Simulation summary

formula, space group, system, functional, remark, result
Zr2Ni2GaBi, I-42d, -, r²SCAN shifted to the HSE06 gap, -, refractive index at 589 nm (across c) 4.52; refractive index at 589 nm (along c) 4.84
BP3O6N2, "C2, no. 5", -, r2SCAN, -, formation energy -1.87 eV/atom
BaPtCuBi2, "P21/m, no. 11", -, r²SCAN+rVV10, -, "electrons per atom (filled shells, Bi 6s) 1.8; band centre from the Fermi level (filled shells, Bi 6s) -11.10 eV; electrons per atom (filled shells, Bi 6p) 3.8; band centre from the Fermi level (filled shells, Bi 6p) -3.03 eV"
Mo on CdZnTe2(001), -, -, r2SCAN, -, interface energy 1.37 J/m²
La4Ag3O4S4, "I-42m, no. 121", -, r2SCAN, -, volume 19.5 Å³/atom
Hf2FeCoIr2Al2, "P-4m2, no. 115", -, r²SCAN + SOC, -, magnetic anisotropy constant 0.81 MJ/m³; magnetic anisotropy energy 0.59 meV per magnetic atom
AuBe5-type UNi5, -, -, r2SCAN, -, volume 12.6 Å³/atom
SrGaSbO, "P63mc, no. 186", -, r2SCAN, -, energy above hull 7 meV/atom; cohesive energy 4.16 eV/atom; density 5.16 g/cm³; formation energy with spin-orbit coupling -1.650 eV/atom
Mg2ZnIn, "P4/mmm, no. 123", -, r2SCAN, "metallic, and in good metals electrons carry most of the heat", bulk over shear modulus 2.27; longitudinal sound speed 4.15 km/s; transverse sound speed 2.19 km/s; mean sound speed 2.45 km/s; Debye temperature 268 K; minimum lattice thermal conductivity 0.64 W/(m K)
Na5AgO4, "C2/m, no. 12", (11-1) face, r2SCAN, -, surface energy 0.48 J/m2
Ni2NbIn, Fm-3m, -, r2SCAN, -, reflectance (450 nm) 53 %; reflectance (550 nm) 49 %; reflectance (633 nm) 49 %; reflectance (650 nm) 49 %
amorphous Si3N4, -, Bi on Si's site, HSE06, this method failed its lab check in oxides; a learned potential made the glass; the carrier often lies away from the defect, standard deviation over sites of the transition level above valence band (-1/-2) 0.41 eV
MnFe2NiN, "P4/mmm, no. 123", -, r2SCAN, -, field gradient Vzz (Mn) -4.95 ×10²¹ V/m²; field gradient's asymmetry (Mn) 0.00; quadrupole coupling size (Mn) 39.5 MHz; highest NQR line (Mn) 11.9 MHz; field gradient Vzz (Fe) -6.52 ×10²¹ V/m²; field gradient's asymmetry (Fe) 0.44
C4H12BrP, "P63mc, no. 186", -, r²SCAN+rVV10 shifted to the HSE06 gap, -, refractive index at 589 nm (across c) 1.60; refractive index at 589 nm (along c) 1.59
BaLaInO4, Pca21, -, r2SCAN, -, electron density of states mass 0.50 m_e; effective density of conduction states at 300 K 8.9e+18 per cm³; distance to the next conduction band 0.36 eV; hole mass 1.3 m_e; hole density of states mass 2.6 m_e; effective density of valence states at 300 K 1.1e+20 per cm³
PdIn6Bi2, P-62m, -, r²SCAN+rVV10, -, nearest neighbours (Pd–In) 2.84 Å; nearest neighbours (In–Bi) 3.13 Å
NpGeI6, C2/m, -, HSE06, -, theoretical band gap 1.42 eV
Au3Sn5P6, "I-43m, no. 217", "temperature: 600, bands: hse06, carriers: holes, doping: 19", phonons at Γ and the response to a field (r²SCAN+rVV10), -, "static permittivity, as AMSET was given it 26.6; polar phonon's effective energy 11 meV"
Ba2NCl, "R-3m, no. 166", -, r²SCAN+rVV10, -, theoretical band gap 1.17 eV
Rb3PbGe2Cl9, "P-3m1, no. 164", -, r²SCAN+rVV10, -, field gradient Vzz (Pb) -2.81 ×10²¹ V/m²; field gradient's asymmetry (Pb) 0.00; field gradient Vzz (Ge) -0.054 ×10²¹ V/m²; field gradient's asymmetry (Ge) 0.00; quadrupole coupling size (Ge) 0.256 MHz; highest NQR line (Ge) 0.043 MHz
α-quartz-type gallium arsenate, -, "arsenic on the gallium site, at the allowed chemical potentials that minimize its formation energy", r²SCAN with HSE06 band edges, further charges may be stable, formation energy with Fermi level in mid gap 0.93 eV
Sc5SiTe5, "C2/m, no. 12", -, r2SCAN, -, shear modulus 39 GPa; Young's modulus 95 GPa
NaLiTa2O6, "R3, no. 146", "superlattice, 2/2 stacking", r2SCAN, -, formation energy -2.90 eV/atom
Nb (100) grown on Zr2Si (001), -, -, r²SCAN+rVV10, -, work of separation 4.74 J/m²; shortest distance across 2.64 Å; contact potential -1.20 eV
MgCd3Te4, "P-4m2, no. 115", -, HSE06, -, electron effective mass 0.13 m_e
ZnIn2GaSn2, Ibam, -, r2SCAN, -, permittivity at 633 nm (ε1) -35; permittivity at 633 nm (ε2) 41
Mg6Pd2Ga, "Immm, no. 71", -, r2SCAN, -, "electrons per atom (filled shells, Pd 4d) 9.7; band centre from the Fermi level (filled shells, Pd 4d) -3.48 eV; electrons per atom (filled shells, Ga 4s) 1.6; band centre from the Fermi level (filled shells, Ga 4s) -6.43 eV; electrons per atom (filled shells, Ga 4p) 3.5; band centre from the Fermi level (filled shells, Ga 4p) -2.61 eV"
Na2Pb3HfS6, "C2/m, no. 12", -, r²SCAN shifted to the HSE06 gap + SOC, -, refractive index at long wavelengths 2.88; electronic permittivity 8.27; refractive index at 589 nm 3.34; birefringence at long wavelengths 0.238; birefringence at 589 nm 0.406; onset of direct absorption at 1 per μm 2.12 eV
MnCo3Al2, P-3m1, -, LDA, doubtful: it includes the strain energy of another functional's geometry, formation energy -0.41 eV/atom
Ti5Bi4, "I4/m, no. 87", -, r2SCAN, -, plasma frequency 1.99 eV; rms Fermi velocity 2.62 ×10⁵ m/s; resistivity times mean free path 38.6 ×10⁻¹⁶ Ω m²; lowest plasma frequency 1.26 eV; highest plasma frequency 2.95 eV; resistivity times mean free path along best axis 20.4 ×10⁻¹⁶ Ω m²
amorphous AlN, -, "Cl on N's site, mean over sites, Fermi level at the valence band's top, against Cl2 molecules and N2 molecules", HSE06, this method failed its lab check in oxides; a learned potential made the glass; the carrier often lies away from the defect, formation energy (charge +1) 1.05 eV; formation energy (charge 0) 3.27 eV
Ru2CrGe, Fm-3m, "(100) surface, ending in 2 Ru over CrGe, from the bulk band edges", HSE06, -, surface ionization energy 3.32 eV